{"compound": "ordered Al3Si0.5Ge0.5", "space_group": "P-6m2", "method": "DFT (PBE)", "unit cell volume (8 atoms) [Å³]": 133.6, "volume per atom [Å³]": 16.71}
{"compound": "MgGeAs2", "space_group": "I-42d", "method": "DFT (PBEsol)", "unit cell volume [Å³]": 394.9, "number of formula units Z": 4, "volume per atom [Å³]": 24.68}
{"compound": "TiWAl6", "space_group": "C2/m", "method": "MACE-MPA-0 (machine-learned potential)", "unit cell volume (16 atoms) [Å³]": 238.3, "volume per atom [Å³]": 14.89}
{"compound": "Pb31MnSe32", "space_group": "Pm-3m", "method": "r²SCAN+rVV10", "unit cell volume [Å³]": 1835, "number of formula units Z": 1}
{"compound": "Cu2CrO5", "space_group": "I41/a", "method": "r²SCAN+U", "unit cell volume [Å³]": 365.1, "number of formula units Z": 4}
{"compound": "IrGe2", "space_group": "Fm-3m", "method": "r2SCAN meta-GGA", "unit cell volume [Å³]": 207.1, "number of atoms in the cell": 12}
{"compound": "Na4ClF3", "space_group": "Pm-3m", "method": "DFT (PBEsol)", "unit cell volume (8 atoms) [Å³]": 124.3, "volume per atom [Å³]": 15.54}
{"compound": "3R-LaCuO2", "method": "r2SCAN meta-GGA", "unit cell volume (hexagonal axes, 12 atoms) [Å³]": 217.1}
{"compound": "NiS", "space_group": "Fm-3m", "method": "r²SCAN+rVV10", "unit cell volume (Z = 4) [Å³]": 110.9}
{"compound": "Ca2BiI", "space_group": "P63/mmc", "method": "r²SCAN+rVV10", "unit cell volume [Å³]": 282.0, "number of atoms in the cell": 8, "volume per atom [Å³]": 35.25}
{"compound": "Bi2Sb2Se3", "space_group": "R-3m", "method": "r²SCAN+D4", "unit cell volume (hexagonal axes) [Å³]": 619.3, "number of formula units Z": 3}
{"compound": "antifluorite Na2Se", "method": "r²SCAN-L", "unit cell volume [Å³]": 305.9, "number of formula units Z": 4, "volume per atom [Å³]": 25.49}
{"compound": "Y2PtSe4", "space_group": "P21/m", "method": "r²SCAN+rVV10", "unit cell volume (14 atoms) [Å³]": 339.5}
{"compound": "Cu2IrAl3", "space_group": "P4/mmm", "method": "SevenNet-l3i5 (machine-learned potential)", "unit cell volume [Å³]": 80.87, "number of atoms in the cell": 6, "volume per atom [Å³]": 13.48}
{"compound": "Sn5S2Se2Te", "space_group": "R3m", "method": "HISS", "unit cell volume (hexagonal axes) [Å³]": 834.1, "number of atoms in the cell": 30, "volume per atom [Å³]": 27.80}
{"compound": "EuAu2Sn", "space_group": "Fm-3m", "method": "DFT (PBEsol)", "unit cell volume [Å³]": 347.4, "number of formula units Z": 4, "volume per atom [Å³]": 21.71}
{"compound": "HfGeSn2O8", "space_group": "Pmm2", "method": "rVV10", "unit cell volume [Å³]": 139.0, "number of atoms in the cell": 12}
{"compound": "willemite-II Si3N4", "space_group": "I-43d", "method": "DFT (PBE)", "unit cell volume [Å³]": 273.6, "number of formula units Z": 4, "volume per atom [Å³]": 9.770}
{"compound": "Y6Cu2ZnAg3", "space_group": "I4mm", "method": "DFT (PBEsol)", "unit cell volume (24 atoms) [Å³]": 524.0, "volume per atom [Å³]": 21.83}
{"compound": "GdNiRhSi2", "space_group": "I-4m2", "method": "r²SCAN+rVV10", "unit cell volume [Å³]": 156.7, "number of atoms in the cell": 10}
{"compound": "Fe3VSeS3", "space_group": "Cc", "method": "r²SCAN+D4", "unit cell volume (32 atoms) [Å³]": 491.5, "volume per atom [Å³]": 15.36}
{"compound": "Tl2Ba3Mo3Re2O20", "space_group": "I41/a", "method": "r2SCAN meta-GGA", "unit cell volume (Z = 4) [Å³]": 2071}
{"compound": "LaGdBi14Te16Se16", "space_group": "P1", "method": "r²SCAN+rVV10", "unit cell volume (Z = 1) [Å³]": 1504, "volume per atom [Å³]": 31.34}
{"compound": "SrMgCu2", "space_group": "R-3m", "method": "r2SCAN meta-GGA", "unit cell volume (hexagonal axes) [Å³]": 275.0, "number of atoms in the cell": 12}